Calculated properties

Calculations on rhombohedral Hg₅Se₄Te [R3m] (-1.2% uniaxial deformation along [0001]) with SevenNet-0 (machine-learned potential) yield a minimum optical phonon frequency ω_min at the Γ point (imaginary modes negative) of 13.38 cm^-1.
Calculations on orthorhombic ZrSc₂N₃ [Immm] with HSE12s yield a minimum optical phonon frequency ω_min at the Γ point (imaginary modes negative) of 221.7 cm^-1.
Calculations on hexagonal Ag₂Si₃ [P6₃/mmc] with PET-OMAD-S (machine-learned potential) yield a minimum optical phonon frequency ω_min at the Γ point (imaginary modes negative) of 10.54 cm^-1.
With DFT (r2SCAN), we obtain for trigonal CaCsSbBr₆ [P312] a minimum optical phonon frequency ω_min at the Γ point (imaginary modes negative) of 21.52 cm^-1, an orientationally averaged electronic relative permittivity ε_r,∞ of 3.059, a long-wavelength refractive index n_∞ averaged over polarisation directions of 1.749 and a linear birefringence (e-ray index minus o-ray index) of -0.137.
With DFT (PBEsol), we obtain for monoclinic AuAgSe₂ [C2/m] a minimum optical phonon frequency ω_min at the Γ point (imaginary modes negative) of 47.55 cm^-1.
With DFT (r2SCAN), we obtain for orthorhombic GeSnO₄ [Pmmm] a minimum optical phonon frequency ω_min at the Γ point (imaginary modes negative) of 91.60 cm^-1, an isotropic average of the lattice thermal conductivity tensor at 300 K of 15.46 W/mK and an average κ_L at 300 K (isotopically pure) of 15.92 W/mK.
With DFT (r2SCAN), we obtain for Ti3SbGa2N2 [P3m1] a minimum optical phonon frequency ω_min at the Γ point (imaginary modes negative) of -51.92 cm^-1.
Calculations on AlV₂C MAX phase (ε_biax = -1% in the (112̄0) plane) with hybrid DFT (HSE06) yield a minimum optical phonon frequency ω_min at the Γ point (imaginary modes negative) of 118.7 cm^-1.
With DFT (r2SCAN), we obtain for orthorhombic AgPt₃ [Cmmm] a minimum optical phonon frequency ω_min at the Γ point (imaginary modes negative) of 82.80 cm^-1.
Calculations on B1 HfN (+1.8% [110]/[001] shear strain) with optB88-vdW yield a minimum optical phonon frequency ω_min at the Γ point (imaginary modes negative) of 483.7 cm^-1.
With DFT (PBEsol), we obtain for hexagonal Sc₂N [P6₃mc] (+3.6% biaxial strain in (112̄0), no Poisson relaxation) a minimum optical phonon frequency ω_min at the Γ point (imaginary modes negative) of 40.54 cm^-1.
Calculations on tetragonal VF₅ [P4/n] (pressure: 3 GPa) with HSE06+D3 yield a minimum optical phonon frequency ω_min at the Γ point (imaginary modes negative) of 86.52 cm^-1.